trigonal C<sub>3</sub>Ge<sub>2</sub>Si<sub>4</sub>Zr (P3m1) by PBEsol => unit cell volume (Z = 1) 137.9 Å³
ScSiSe3 (P-31m) by r²SCAN => unit cell volume 256.1 Å³, number of atoms in the cell 10, volume per atom 25.61 Å³
MgCd4O5 (I4/mmm) by r2SCAN+D4 => unit cell volume 246.7 Å³, number of formula units Z 2
Na2Mn3S4 (Ibam) by r2SCAN+rVV10 => unit cell volume (Z = 4) 750.2 Å³
trigonal TiV<sub>2</sub> (P-3m1) by r2SCAN+rVV10 => unit cell volume (Z = 1) 44.82 Å³
tetragonal CdO<sub>2</sub>Sr (P4/mmm) by MS-B86bl => unit cell volume 62.69 Å³, number of atoms in the cell 4
BiIrCl6 (C2) by r2SCAN+rVV10 => unit cell volume 424.6 Å³, number of atoms in the cell 16
tetragonal AgAuLa (I4mm) by PBEsol => unit cell volume 137.6 Å³, number of atoms in the cell 6
tetragonal Ag<sub>3</sub>CuLa<sub>2</sub>Sn<sub>4</sub> (P-4m2) by r²SCAN => unit cell volume (10 atoms) 240.0 Å³
trigonal H<sub>6</sub>K<sub>2</sub>Si (P-3m1) by PET-OMat-S+D3(BJ) (machine-learned potential) => unit cell volume 105.7 Å³, number of atoms in the cell 9
monoclinic AlNaSTe (C2/c) by r2SCAN+rVV10 => unit cell volume 1763 Å³, number of formula units Z 16, volume per atom 27.54 Å³
monoclinic CoLa<sub>4</sub>Pd (P2/m) by SOGGA => unit cell volume (6 atoms) 169.0 Å³, volume per atom 28.17 Å³
orthorhombic BaCuLaTe<sub>3</sub> (Cmcm) by r2SCAN+rVV10 => unit cell volume (24 atoms) 799.2 Å³
2H-NbSe<sub>2</sub> by optB88-vdW => unit cell volume (Z = 2) 138.3 Å³
orthorhombic Co<sub>6</sub>Ni<sub>5</sub>Pd (Immm) by PBEsol => unit cell volume 258.7 Å³, number of formula units Z 2, volume per atom 10.78 Å³
cubic Ag<sub>3</sub>Te<sub>4</sub>V (P-43m) by PBEsol => unit cell volume (8 atoms) 246.9 Å³, volume per atom 30.86 Å³